DFT results

With r²SCAN, we obtain for Cs3B12Cl12I in R-3m, #166 an energy above hull of 9 meV/atom, a cohesive energy of 4.46 eV/atom, a density of 2.66 g/cm³ and a formation energy with spin-orbit coupling of -1.135 eV/atom. With r²SCAN, we obtain for Y2SrF8 in C2, #5 an energy above hull of 61 meV/atom, a cohesive energy of 5.92 eV/atom and a density of 4.88 g/cm³. Calculations on CoCuS2 in P21/m, #11 with r²SCAN yield an energy above hull of 58 meV/atom, a cohesive energy of 4.03 eV/atom and a density of 4.84 g/cm³. With r2SCAN+rVV10, we obtain for NaTl2AlBr6 in P-3m1 an energy above hull of 54 meV/atom, a cohesive energy of 3.07 eV/atom, a density of 4.97 g/cm³ and a formation energy with spin-orbit coupling of -1.182 eV/atom. Calculations on C8H5BrO4 in P-1, #2 with r2SCAN+rVV10 yield an energy above hull of 200 meV/atom, a cohesive energy of 5.24 eV/atom and a density of 2.14 g/cm³. With r²SCAN, we obtain for K3ScMo3O12 in Pca21 an energy above hull of 1 meV/atom, a cohesive energy of 5.50 eV/atom and a density of 3.06 g/cm³. Calculations on UBaCsO4 in I4mm, #107 with r2SCAN+U yield an energy above hull of 33 meV/atom and a density of 6.93 g/cm³. With r2SCAN+rVV10, we obtain for Bi5AuBa8 in I-4, #82 an energy above hull of 11 meV/atom, a cohesive energy of 3.60 eV/atom, a density of 6.65 g/cm³ and a formation energy with spin-orbit coupling of -1.126 eV/atom. With r2SCAN+rVV10, we obtain for C10H16Cl4CuN2 in P1, #1 an energy above hull of 141 meV/atom, a cohesive energy of 4.31 eV/atom and a density of 1.72 g/cm³. With r²SCAN, we obtain for CeSrF6 in Fm-3m, #225 an energy above hull of 97 meV/atom, a cohesive energy of 5.41 eV/atom and a density of 2.95 g/cm³. With r2SCAN+rVV10, we obtain for Hg4BiS2Cl5 in P21, #4 an energy above hull of 0.0 meV/atom, a cohesive energy of 2.27 eV/atom, a density of 6.18 g/cm³ and a formation energy with spin-orbit coupling of -0.718 eV/atom. With r²SCAN, we obtain for double perovskite MoZnSr2O6 in I4/m, #87 an energy above hull of 3 meV/atom, a cohesive energy of 5.37 eV/atom and a density of 5.79 g/cm³.